{"formula": "Hf₂SnSe₄Te₂", "sg": "P3m1, trigonal", "xc": "rev-vdW-DF2", "unit-cell volume [Å³]": 242.4, "number of atoms in the cell": 9, "volume per atom [Å³]": 26.93}
{"formula": "intermetallic ZrCo₂Zn", "sg": "Fm3̄m, cubic", "xc": "r²SCAN", "unit cell volume [Å³]": 214.1, "number of formula units Z": 4}
{"formula": "intermetallic WCu₃Al₄", "sg": "Cmmm, orthorhombic", "xc": "r²SCAN+SOC", "unit-cell volume (16 atoms) [Å³]": 216.0}
{"formula": "cadmium zinc sulfide (CdZn₅S₆)", "sg": "Pmm2, orthorhombic", "xc": "PET-OMAD-S (machine-learned potential)", "unit cell volume (Z = 1) [Å³]": 240.6, "volume per atom [Å³]": 20.05}
{"formula": "iridium platinum germanide (IrPtGe₄)", "sg": "I4₁/amd, tetragonal", "xc": "r²SCAN", "cell volume V (Z = 4) [Å³]": 422.4}
{"formula": "manganese oxide (Mn₅O₈)", "sg": "P4₃32, cubic", "xc": "r²SCAN+U", "conventional cell volume [Å³]": 578.2, "number of atoms in the cell": 52, "volume per atom [Å³]": 11.12}
{"formula": "SrLaCuTe3", "sg": "P21/m", "xc": "r²SCAN+rVV10", "unit cell volume [Å³]": 393.8, "number of atoms in the cell": 12}
{"formula": "CsCaIBr2", "sg": "P4/mmm", "xc": "GGA-PBE", "unit cell volume [Å³]": 208.1, "number of atoms in the cell": 5}
{"formula": "SrPbF6", "sg": "Fm-3m", "xc": "r²SCAN", "volume of the conventional unit cell (Z = 4) [Å³]": 717.1}
{"formula": "silver gold fluoride (AgAuF₅)", "sg": "C2/c, monoclinic", "xc": "r²SCAN", "unit cell volume [Å³]": 458.6, "number of formula units Z": 4, "volume per atom [Å³]": 16.38}
{"formula": "niobium cobalt silicide (NbCoSi)", "sg": "F4̄3m, cubic", "xc": "BEEF-vdW", "volume of the conventional unit cell (12 atoms) [Å³]": 178.5}
{"formula": "TiMo2Si2C5", "sg": "P3m1", "xc": "GGA-PBEsol", "cell volume V [Å³]": 116.6, "number of formula units Z": 1}
{"formula": "intermetallic Lu₃RhNi₂", "sg": "P4/mmm, tetragonal", "xc": "HSE06", "conventional cell volume (Z = 1) [Å³]": 109.6}
{"formula": "intermetallic Y₂RhIn₈", "sg": "P4/mmm, tetragonal", "xc": "r²SCAN", "volume of the conventional unit cell (11 atoms) [Å³]": 257.7}
{"formula": "Si", "sg": "Pm3̄n, cubic", "xc": "OFR2", "volume of the conventional unit cell (8 atoms) [Å³]": 116.9}
{"formula": "Y4S", "sg": "R-3m", "xc": "GGA-PBEsol", "unit cell volume (hexagonal axes, Z = 3) [Å³]": 416.7}